Computed values

* Sr-Mg-Au-Zn compound SrMgAu2Zn2 (P-3m1): DFT (r2SCAN) color coordinate L* 84, CIELAB a* -5, color parameter b* 19, chroma (C*_ab) 20
* ScTaB3 (Cmcm): DFT (r2SCAN) color coordinate L* 72, CIELAB a* 0.00, color parameter b* -1, chroma (C*_ab) 1
* Mg-Zr-Pt compound Mg2ZrPt9 (P4/mmm): DFT (r2SCAN) color coordinate L* 82, CIELAB a* -3, color parameter b* -7, chroma (C*_ab) 7
* palladium antimonide (Pd5Sb) (Cmmm): DFT (r2SCAN) color coordinate L* 82, CIELAB a* 1, color parameter b* 2, chroma (C*_ab) 2
* La-Zr compound LaZr8 (I4/mmm): DFT (r2SCAN) color coordinate L* 82, CIELAB a* 1, color parameter b* 3, chroma (C*_ab) 3
* Zr-Zn-Al compound Zr2ZnAl3 (P6_3/mmc): DFT (r2SCAN) color coordinate L* 78, CIELAB a* 0.00, color parameter b* 2, chroma (C*_ab) 2
* Mg-Au-Zn compound MgAu2Zn4 (P4_2/mnm): DFT (r2SCAN) color coordinate L* 85, CIELAB a* 1, color parameter b* -3, chroma (C*_ab) 3
* La4SiPBr2 (P2/m): r2SCAN+rVV10 color coordinate L* 55, CIELAB a* 1, color parameter b* -5, chroma (C*_ab) 5
* silver gold germanide (Ag2Au7Ge2) (Immm): DFT (r2SCAN) color coordinate L* 87, CIELAB a* -1, color parameter b* 6, chroma (C*_ab) 6
* Ba-Pd-In-Sn compound Ba2Pd6InSn (C2/m): DFT (r2SCAN) color coordinate L* 78, CIELAB a* -2, color parameter b* -2, chroma (C*_ab) 3
* Hf8C4N (R-3m): DFT (r2SCAN) color coordinate L* 73, CIELAB a* 3, color parameter b* 0.00, chroma (C*_ab) 3
* Ba-Pt-Zn compound BaPtZn2 (R-3m): DFT (r2SCAN) color coordinate L* 77, CIELAB a* 1, color parameter b* 5, chroma (C*_ab) 5